First-principles data

crystal & symmetry & expt. & theory & result \\
\hline
PH₄F & R3m & - & r2SCAN+D4 & mass per unit volume 1.33 g/cm³ \\
K₂Hg₆S₇ & P-42₁m & band gap = 1.51 eV & hybrid DFT (HSE06) & theoretical E_gap 1.5 eV \\